{"compound": "vanadium(II) bromide (VBr2)", "space_group": "P-3m1", "system": "bands: r2scan", "method": "constrained RPA (on r²SCAN's bands without spin)", "repulsion U in the frontier d bands by constrained RPA [eV]": 4.0, "Hund's coupling J in the frontier d bands by constrained RPA [eV]": 0.44, "ratio U/W of the frontier d bands by constrained RPA": 3.38, "ratio of the cost of moving an electron between two ions to its orbitals' spread by hopping": 3.59}